Computed values

Within PET-OMAD-S (machine-learned potential), HfSiGe5C7 (Cm) is found to have a cell volume V (28 atoms) of 342.1 Å³.
Within PET-OMAD-S (machine-learned potential), calcium zirconate (R3c, no. 161) is found to have a cell volume V (hexagonal axes) of 391.0 Å³, a number of atoms in the cell of 30 and a volume per atom of 13.03 Å³.
Within r2SCAN, 2H-barium manganite (P6₃/mmc, no. 194) (remark: not the ground state) is found to have a cell volume V (10 atoms) of 137.4 Å³.
AlGa₂P₃ (P3m1, no. 156) was studied in GFN1-xTB (tight binding), where its cell volume V equals 132.7 Å³ and its number of atoms in the cell equals 6.
Pb₂Si (Fm3̄m, no. 225) was studied in LDA, where its cell volume V (Z = 4) equals 330.0 Å³.
Within PBEsol, ordered NaBr₀.₅Cl₀.₅ (P4/mmm, no. 123) is found to have a cell volume V of 96.77 Å³ and a number of atoms in the cell of 4.
RuSi2O7 (P21/m) was studied in r2SCAN+rVV10, where its cell volume V equals 267.6 Å³ and its number of formula units Z equals 2.
GaAu₂ (P6₃/mmc, no. 194) was studied in AM05, where its cell volume V equals 112.2 Å³ and its number of formula units Z equals 2.
SnRhCa (P4/nmm, no. 129) was studied in r2SCAN, where its cell volume V (Z = 2) equals 139.4 Å³ and its volume per atom equals 23.23 Å³.
AuNiPdTi (I4̄m2, no. 119) was studied in PET-OMat-S (machine-learned potential), where its cell volume V equals 117.4 Å³ and its number of formula units Z equals 2.
Within PET-OMat-S (machine-learned potential), IrCo2GeSi2 (Amm2) is found to have a cell volume V (12 atoms) of 148.5 Å³.
Within PBEsol, ordered In₀.₂Al₀.₈Sb₀.₈As₀.₂ (Cm, no. 8) is found to have a cell volume V (20 atoms) of 574.3 Å³.